First-principles data

r2SCAN+U run on MnIn2F6 (P-1, No. 2) finished: constant-volume heat capacity at 50 K = 48.6 J/(mol K), constant-volume heat capacity at 100 K = 111.6 J/(mol K), constant-volume heat capacity at 200 K = 176.4 J/(mol K), constant-volume heat capacity at 298 K = 199.8 J/(mol K), constant-volume heat capacity at 600 K = 217.8 J/(mol K), constant-volume heat capacity at 1000 K = 222.3 J/(mol K)
r2SCAN+rVV10 run on SnBr2 (P63/m, No. 176) finished: constant-volume heat capacity at 50 K = 45.3 J/(mol K), constant-volume heat capacity at 100 K = 64.5 J/(mol K), constant-volume heat capacity at 200 K = 72.0 J/(mol K), constant-volume heat capacity at 298 K = 73.5 J/(mol K), constant-volume heat capacity at 600 K = 74.4 J/(mol K), constant-volume heat capacity at 1000 K = 74.7 J/(mol K); vs experiment: SnBr2 (Pnma): heat capacity 79 J/(mol K) (298.15 K)
r2SCAN+rVV10 run on SrCa3Te4 (Cmmm, No. 65) finished: constant-volume heat capacity at 50 K = 89.6 J/(mol K), constant-volume heat capacity at 100 K = 155.2 J/(mol K), constant-volume heat capacity at 200 K = 186.4 J/(mol K), constant-volume heat capacity at 298 K = 193.6 J/(mol K), constant-volume heat capacity at 600 K = 198.4 J/(mol K), constant-volume heat capacity at 1000 K = 199.2 J/(mol K)
r²SCAN run on MgZnS2 (Pmc21, No. 26) finished: constant-volume heat capacity at 50 K = 20.0 J/(mol K), constant-volume heat capacity at 100 K = 47.2 J/(mol K), constant-volume heat capacity at 200 K = 78.0 J/(mol K), constant-volume heat capacity at 298 K = 88.8 J/(mol K), constant-volume heat capacity at 600 K = 96.8 J/(mol K), constant-volume heat capacity at 1000 K = 98.8 J/(mol K)